{"compound": "NiMgSi", "space_group": "I4/mmm", "method": "r²SCAN", "mean atoms-in-molecules (AIM) charge on Mg [e]": 1.60, "mean atoms-in-molecules (AIM) charge on Ni [e]": -0.73, "mean atoms-in-molecules (AIM) charge on Si [e]": -0.87}
{"compound": "IrO2H5Cl6", "space_group": "C2/c", "method": "r2SCAN+rVV10", "mean atoms-in-molecules (AIM) charge on Ir [e]": 1.39, "mean atoms-in-molecules (AIM) charge on O [e]": -1.23, "mean atoms-in-molecules (AIM) charge on H [e]": 0.65, "mean atoms-in-molecules (AIM) charge on Cl [e]": -0.36}
{"compound": "BiAu2Ca5", "space_group": "I4/mcm", "method": "r²SCAN", "mean atoms-in-molecules (AIM) charge on Ca [e]": 1.30, "mean atoms-in-molecules (AIM) charge on Au [e]": -2.08, "mean atoms-in-molecules (AIM) charge on Bi [e]": -2.32}
{"compound": "Ga9Pd2Y3", "space_group": "Immm", "method": "r²SCAN", "mean atoms-in-molecules (AIM) charge on Y [e]": 1.62, "mean atoms-in-molecules (AIM) charge on Pd [e]": -0.86, "mean atoms-in-molecules (AIM) charge on Ga [e]": -0.35}
{"compound": "strontium vanadate fluorapatite (Sr5V3O12F)", "method": "r²SCAN", "mean atoms-in-molecules (AIM) charge on Sr [e]": 1.67, "mean atoms-in-molecules (AIM) charge on V [e]": 2.22, "mean atoms-in-molecules (AIM) charge on O [e]": -1.18, "mean atoms-in-molecules (AIM) charge on F [e]": -0.86}
{"compound": "NiNa3K3F8", "space_group": "R-3m", "method": "r2SCAN+U", "mean atoms-in-molecules (AIM) charge on K [e]": 0.87, "mean atoms-in-molecules (AIM) charge on Na [e]": 0.90, "mean atoms-in-molecules (AIM) charge on Ni [e]": 1.46, "mean atoms-in-molecules (AIM) charge on F [e]": -0.85}
{"compound": "Au7Cu2Pd2", "space_group": "Immm", "method": "r²SCAN", "mean atoms-in-molecules (AIM) charge on Pd [e]": -0.01, "mean atoms-in-molecules (AIM) charge on Cu [e]": 0.36, "mean atoms-in-molecules (AIM) charge on Au [e]": -0.10}
{"compound": "AuCsF3", "space_group": "C2/m", "method": "r²SCAN", "mean atoms-in-molecules (AIM) charge on Cs [e]": 0.93, "mean atoms-in-molecules (AIM) charge on Au [e]": 1.06, "mean atoms-in-molecules (AIM) charge on F [e]": -0.66}